First-principles data

BaTiO3/KNbO3 on a (001) SrTiO3 substrate | a dielectric-dependent hybrid+SOC | computed band gap Eg of the first layer 3.20 eV | computed band gap Eg of the second layer 2.98 eV
hexagonal Zr-Ni-Au-Zn compound Zr3NiAu2Zn3 in No. 189 | r2SCAN meta-GGA | formation enthalpy -0.47 eV per atom